Task: estimate the PBE0 result for interstitial H next to interstitial N in wurtzite AlN (space group P63mc) (remark: H_i–N_i(-4) may not be converged).
Answer: trap level E_t − E_v (4-/2-) 5.78 eV

Q: What does HSE06 give for a Ga_Ge center in ordered Ge0.3125Si0.6875 (space group P1, No. 1) (site 1a at 0.49 0.43 0.69)?
A: The trap level E_t − E_v (-/0) is 0.03 eV and the trap depth E_c − E_t (-/0) is 1.05 eV.

Task: estimate the r2SCAN with HSE06 band edges result for Si on N's site in Al6C3N2 (space group R-3m).
Answer: trap level E_t − E_v (-/0) 0.16 eV and trap depth E_c − E_t (-/0) 0.25 eV

Q: What does r2SCAN with HSE06 band edges give for a F_O center in LiNbO3-type magnesium titanate (remark: further charges may be stable)?
A: The trap level E_t − E_v (0/+) is 4.12 eV and the trap depth E_c − E_t (0/+) is 0.99 eV.